Compound; Symmetry; Case; Functional; Absolute Seebeck coefficient S(T = 600 K) at doping level N = 1e+18 cm⁻³ [uV/K]; Absolute Seebeck coefficient S(T = 600 K) at doping level N = 1e+19 cm⁻³ [uV/K]; Absolute Seebeck coefficient S(T = 600 K) at doping level N = 1e+20 cm⁻³ [uV/K]; Absolute Seebeck coefficient S(T = 600 K) at doping level N = 1e+21 cm⁻³ [uV/K]
Ge3La6S14; P3, no. 143; p-type carriers; HSE06+SOC; 652; 453; 253; 38
δ-magnesium borohydride; -; p-type carriers; HSE06+SOC; 825; 627; 429; 233